First-principles data

When orthorhombic VIr2Pd in Ama2, no. 40 is calculated with r²SCAN, the E_hull is 84 meV per atom, the atomisation energy per atom is 6.13 eV per atom, the D(E_F) is 0.69 per eV per atom, the Sommerfeld constant without mass enhancement is 6.52 mJ/(mol K²), the calculated density is 16.17 g/cc and the heat of formation with spin-orbit effects included is -0.378 eV per atom. We ran r²SCAN, harmonic on cubic NiGaSi in F-43m, no. 216 (element: Ni) and found that its upper-to-lower edge frequency ratio of the lowest phonon band gap (r2SCAN, 1 if no gap) is 1.13, its zero-point energy (r2SCAN) is 40.3 meV per atom, its r2SCAN phonon entropy S_ph(298 K) is 81.6 J/(mol K), its Ni phonon band center from r2SCAN is 209 1/cm, its r²SCAN average force constant of nickel is 171 N/m and its 1D u_rms(Ni) at 0 K (r2SCAN) is 0.0411 Å. When orthorhombic BaCuV2O7 in Pnma, no. 62 is calculated with r²SCAN, the phonon entropy at 50 K is 20 J/(mol K), the phonon entropy at 100 K is 69 J/(mol K), the phonon entropy at 200 K is 164 J/(mol K), the phonon entropy at 298 K is 240 J/(mol K), the phonon entropy at 600 K is 400 J/(mol K) and the phonon entropy at 1000 K is 532 J/(mol K). When monoclinic Sc4Pd3Au2 in C2/m, no. 12 is calculated with r²SCAN, the E_hull is 80 meV per atom, the atomisation energy per atom is 4.73 eV per atom, the D(E_F) is 0.54 per eV per atom, the Sommerfeld constant without mass enhancement is 11.52 mJ/(mol K²), the calculated density is 9.12 g/cc and the heat of formation with spin-orbit effects included is -0.831 eV per atom. We ran r²SCAN+rVV10 on tetragonal CuIn3Sb2Te2 in P-4m2, no. 115 and found that its Cv (T = 50 K) is 93.6 J/(mol K), its Cv (T = 100 K) is 154.4 J/(mol K), its Cv (T = 200 K) is 186.4 J/(mol K), its Cv (T = 298 K) is 193.6 J/(mol K), its Cv (T = 600 K) is 197.6 J/(mol K) and its Cv (T = 1000 K) is 199.2 J/(mol K). When a-Cu-Si (39 at.% Si, balance Cu) is calculated with r²SCAN (remark: a learned potential made the glass; some cells are partly ordered), the total DOS at the Fermi level is 0.26 per eV per atom and the bare Sommerfeld coefficient is 0.73 ×10⁻⁴ k_B/K per atom. In the lab, ScN (Fm-3m) shows a linear thermal expansion coefficient of 8.4 10⁻⁶/K (face-centred cubic, 293 to 1343 K), a heat capacity of 37 J/(mol K) and a standard entropy of 29.7 J/(mol K) (cubic, 298 K). When rock-salt ScN in Fm-3m is calculated with r²SCAN, the mean linear thermal expansivity at 300 K is 7.401 ppm/°C, the thermodynamic Grüneisen parameter γ_th at 300 K is 1.745, the C_P(T = 300 K) is 37.90 J/(mol K) and the entropy at 298.15 K is 29.70 J/(mol K). We ran r²SCAN on rhombohedral NaNdS2 in R-3m, no. 166 and found that its phonon entropy at 50 K is 12.8 J/(mol K), its phonon entropy at 100 K is 43.2 J/(mol K), its phonon entropy at 200 K is 96.0 J/(mol K), its phonon entropy at 298 K is 132.4 J/(mol K), its phonon entropy at 600 K is 199.6 J/(mol K) and its phonon entropy at 1000 K is 250.0 J/(mol K). When monoclinic Y2NiIr2 in C2/c, no. 15 is calculated with r²SCAN, the E_hull is 86 meV per atom, the atomisation energy per atom is 6.09 eV per atom, the D(E_F) is 0.68 per eV per atom, the Sommerfeld constant without mass enhancement is 8.05 mJ/(mol K²), the calculated density is 10.76 g/cc and the heat of formation with spin-orbit effects included is -0.665 eV per atom. We ran r²SCAN+rVV10 on hexagonal La3Y2Bi3 in P6_3/mcm, no. 193 and found that its E_hull is 36 meV per atom, its atomisation energy per atom is 4.57 eV per atom, its D(E_F) is 0.71 per eV per atom, its Sommerfeld constant without mass enhancement is 13.36 mJ/(mol K²), its calculated density is 7.90 g/cc and its heat of formation with spin-orbit effects included is -0.918 eV per atom. When amorphous Si74H26 at 2.272 g/cm³ is calculated with r²SCAN+rVV10 (remark: a learned potential made the glass), the S_vib at T = 300 K is 2.01 k_B per atom and the zero-point energy is 99.3 meV per atom. We ran PET-OMAD-S (machine-learned potential) on rhombohedral CaPbSSe in R3m, no. 160 and found that its entropy at 298.15 K is 160.88 J/(mol K). When tetragonal ScHf4Zr4 in I4/mmm, no. 139 is calculated with r²SCAN, the E_hull is 96 meV per atom, the atomisation energy per atom is 5.73 eV per atom, the D(E_F) is 1.39 per eV per atom, the Sommerfeld constant without mass enhancement is 29.52 mJ/(mol K²), the calculated density is 9.00 g/cc and the heat of formation with spin-orbit effects included is 0.069 eV per atom. We ran r²SCAN+rVV10 on monoclinic CsTl2TeSe in P2_1/m, no. 11 and found that its E_hull is 49 meV per atom, its atomisation energy per atom is 2.79 eV per atom, its D(E_F) is 0.15 per eV per atom, its Sommerfeld constant without mass enhancement is 1.80 mJ/(mol K²), its calculated density is 6.52 g/cc and its heat of formation with spin-orbit effects included is -0.626 eV per atom. When orthorhombic NiZnSi in Imma, no. 74 is calculated with PBEsol+DMFT, the linear specific heat coefficient γ is 3.345 mJ/(mol K²). We ran r²SCAN on ThAg2P2 in P-3m1 and found that its Cv (T = 50 K) is 49.5 J/(mol K), its Cv (T = 100 K) is 83.5 J/(mol K), its Cv (T = 200 K) is 110.0 J/(mol K), its Cv (T = 298 K) is 117.5 J/(mol K), its Cv (T = 600 K) is 123.0 J/(mol K) and its Cv (T = 1000 K) is 124.0 J/(mol K). When Sr2Pt7AlAs3 in I-4m2 is calculated with r²SCAN, the E_hull is 27 meV per atom, the atomisation energy per atom is 5.12 eV per atom, the D(E_F) is 0.33 per eV per atom, the Sommerfeld constant without mass enhancement is 10.1 mJ/(mol K²), the calculated density is 12.32 g/cc and the heat of formation with spin-orbit effects included is -0.814 eV per atom. When HfV2O7 in Pa-3 is calculated with r²SCAN, the phonon entropy at 50 K is 27 J/(mol K), the phonon entropy at 100 K is 70 J/(mol K), the phonon entropy at 200 K is 154 J/(mol K), the phonon entropy at 298 K is 221 J/(mol K), the phonon entropy at 600 K is 366 J/(mol K) and the phonon entropy at 1000 K is 485 J/(mol K). When orthorhombic Y5Rh5Ga in Cmcm, no. 63 is calculated with r²SCAN, the E_hull is 37 meV per atom, the atomisation energy per atom is 5.46 eV per atom, the D(E_F) is 0.50 per eV per atom, the Sommerfeld constant without mass enhancement is 13.0 mJ/(mol K²) and the calculated density is 7.48 g/cc. We ran r²SCAN on orthorhombic Sr2NiSn3 in Fmmm, no. 69 and found that its E_hull is 70 meV per atom, its atomisation energy per atom is 3.55 eV per atom, its D(E_F) is 0.48 per eV per atom, its Sommerfeld constant without mass enhancement is 6.78 mJ/(mol K²), its calculated density is 5.58 g/cc and its heat of formation with spin-orbit effects included is -0.543 eV per atom. We ran r²SCAN on a-Zr-Mo (49 at.% Mo, balance Zr) (remark: a learned potential made the glass) and found that its total DOS at the Fermi level is 0.95 per eV per atom and its bare Sommerfeld coefficient is 2.6 ×10⁻⁴ k_B/K per atom. We ran r²SCAN on tetragonal Rh2TaGe in I4/mmm, no. 139 and found that its E_hull is 70 meV per atom, its atomisation energy per atom is 6.23 eV per atom, its D(E_F) is 0.52 per eV per atom, its Sommerfeld constant without mass enhancement is 4.88 mJ/(mol K²), its calculated density is 12.97 g/cc and its heat of formation with spin-orbit effects included is -0.545 eV per atom. We ran r²SCAN on orthorhombic Ca5CuAg2 in Pbam, no. 55 and found that its E_hull is 57 meV per atom, its atomisation energy per atom is 2.65 eV per atom, its D(E_F) is 0.59 per eV per atom, its Sommerfeld constant without mass enhancement is 11.20 mJ/(mol K²) and its calculated density is 3.41 g/cc. When cubic Lu3Au3Sb4 in I-43d, no. 220 is calculated with PBEsol, quasi-harmonic to first order, at constant pressure, with the electrons' part, if any, the isobaric heat capacity C_p at 300 K (PBEsol) is 250 J/(mol K).